| Compound | Space group | Method | Result |
|---|---|---|---|
| tetragonal calcium nickel rhodium antimonide Ca2Ni4RhSb3 | P-4m2 | r2SCAN | resistivity times mean free path along worst axis 71.8 ×10⁻¹⁶ Ω m² |
| orthorhombic strontium lanthanum silicide SrLaSi2 | Cmcm | r2SCAN | resistivity times mean free path along worst axis 59.6 ×10⁻¹⁶ Ω m² |
| Ca3Cu2Ge4 | C2/m | r2SCAN | resistivity times mean free path along worst axis 47.2 ×10⁻¹⁶ Ω m² |
| orthorhombic Pd5Bi6 intermetallic | Immm | r2SCAN | resistivity times mean free path along worst axis 15.8 ×10⁻¹⁶ Ω m² |
| monoclinic Mg3Pd2Ga7 intermetallic | C2/c | r2SCAN | resistivity times mean free path along worst axis 32.4 ×10⁻¹⁶ Ω m² |
| monoclinic iron platinum antimonide FePtSb4 | P2/m | r2SCAN | resistivity times mean free path along worst axis 101 ×10⁻¹⁶ Ω m² |
| monoclinic Sr5In4 intermetallic | C2/m | r2SCAN | resistivity times mean free path along worst axis 63.6 ×10⁻¹⁶ Ω m² |
| TiRhSn | P-62m | r2SCAN | resistivity times mean free path along worst axis 119 ×10⁻¹⁶ Ω m²; spin polarisation of current 90 % |
| orthorhombic Y3SbTe2 | Immm | r²SCAN+rVV10 | resistivity times mean free path along worst axis 18.7 ×10⁻¹⁶ Ω m² |
| monoclinic gold zinc antimonide AuZnSb2 | Cm | r2SCAN | resistivity times mean free path along worst axis 26.5 ×10⁻¹⁶ Ω m² |
| Nb6InSn | Amm2 | r2SCAN | resistivity times mean free path along worst axis 27.4 ×10⁻¹⁶ Ω m² |
| tetragonal CaPd2Zn2 intermetallic | I4/mmm | r2SCAN | resistivity times mean free path along worst axis 21.4 ×10⁻¹⁶ Ω m² |
| orthorhombic copper titanium tin sulfide CuTiSn2S5 | Cmc21 | r²SCAN+rVV10 | resistivity times mean free path along worst axis 285 ×10⁻¹⁶ Ω m² |
| orthorhombic calcium zinc silicide Ca3Zn4Si4 | Immm | r2SCAN | resistivity times mean free path along worst axis 129 ×10⁻¹⁶ Ω m² |
| trigonal Sc2Mg7 intermetallic | P-31m | r2SCAN | resistivity times mean free path along worst axis 31.2 ×10⁻¹⁶ Ω m² |
| orthorhombic Sc2MgIn intermetallic | Cmcm | r2SCAN | resistivity times mean free path along worst axis 33.7 ×10⁻¹⁶ Ω m² |
| monoclinic Sc4CSeS2 | P2/m | r2SCAN | resistivity times mean free path along worst axis 32.0 ×10⁻¹⁶ Ω m² |
| orthorhombic InGa2 intermetallic | Imma | r2SCAN | resistivity times mean free path along worst axis 9.33 ×10⁻¹⁶ Ω m² |
| triclinic silver rhodium fluoride AgRh2F12 | P-1 | r²SCAN+rVV10 | resistivity times mean free path along worst axis 764 ×10⁻¹⁶ Ω m²; spin polarisation of current -100 % |
| trigonal LiPtBi2 intermetallic | P-3m1 | r2SCAN | resistivity times mean free path along worst axis 29.5 ×10⁻¹⁶ Ω m² |
| La2Ni3RuP4 | P-4m2 | r2SCAN | resistivity times mean free path along worst axis 43.4 ×10⁻¹⁶ Ω m²; spin polarisation of current 13 % |
| La3TiP5 | P63/mcm | r2SCAN | resistivity times mean free path along worst axis 64.1 ×10⁻¹⁶ Ω m² |
| orthorhombic Cu8Zn2Ga intermetallic | Immm | r2SCAN | resistivity times mean free path along worst axis 8.77 ×10⁻¹⁶ Ω m² |
| tetragonal FeCu4ZnAl2 intermetallic | P4/mmm | r2SCAN | resistivity times mean free path along worst axis 15.5 ×10⁻¹⁶ Ω m²; spin polarisation of current 61 % |
| tetragonal tantalum ruthenium aluminum boride Ta2Ru5AlB2 | P4/mbm | r2SCAN | resistivity times mean free path along worst axis 45.7 ×10⁻¹⁶ Ω m² |
| orthorhombic copper manganese titanium sulfide CuMnTiS4 | Imma | r2SCAN | resistivity times mean free path along worst axis 66.5 ×10⁻¹⁶ Ω m²; spin polarisation of current 92 % |
| trigonal cobalt nickel arsenide CoNiAs2 | P-3m1 | r2SCAN | resistivity times mean free path along worst axis 11.3 ×10⁻¹⁶ Ω m² |
| Sr3Al5 | P63/mmc | r2SCAN | resistivity times mean free path along worst axis 29.4 ×10⁻¹⁶ Ω m² |
| tetragonal magnesium palladium gallium silicide Mg2Pd5GaSi2 | P4/mbm | r2SCAN | resistivity times mean free path along worst axis 24.7 ×10⁻¹⁶ Ω m² |
| tetragonal Zr4PtZn intermetallic | I422 | r2SCAN | resistivity times mean free path along worst axis 21.4 ×10⁻¹⁶ Ω m² |
| tetragonal Rh9Ir2Cu intermetallic | P4/mmm | r2SCAN | resistivity times mean free path along worst axis 10.5 ×10⁻¹⁶ Ω m² |
| tetragonal ScCu2Zn9 intermetallic | I41/amd | r2SCAN | resistivity times mean free path along worst axis 24.3 ×10⁻¹⁶ Ω m² |